Simulation summary

[SevenNet-l3i5 (machine-learned potential)] rhombohedral AlInGa2O6 in R3, #146: conventional cell volume (hexagonal axes) = 312.1 Å³, number of formula units Z = 3, volume per atom = 10.40 Å³
[GAM] rhombohedral Si3Ge7 in R3m, #160: conventional cell volume (hexagonal axes) = 694.7 Å³, number of formula units Z = 3
[r2SCAN+U+rVV10] monoclinic FeSO3·3H2O in P21/c, #14: conventional cell volume (Z = 4) = 501.2 Å³, volume per atom = 8.950 Å³
[PBEsol] BaNiSi2 in R3m: conventional cell volume (hexagonal axes, 12 atoms) = 242.5 Å³
[LDA] cubic NaKBr2 in Fm-3m, #225: conventional cell volume = 405.2 Å³, number of formula units Z = 4, volume per atom = 25.32 Å³
[r2SCAN] rhombohedral W3N2 in R-3m, #166: conventional cell volume (hexagonal axes, Z = 3) = 170.1 Å³
[PBE] CaB6 in Pm-3m: conventional cell volume = 71.34 Å³, number of formula units Z = 1
[MACE-MPA-0 (machine-learned potential)] CaAl2Si2-type BaCd2As2 in P-3m1, #164: conventional cell volume = 141.7 Å³, number of atoms in the cell = 5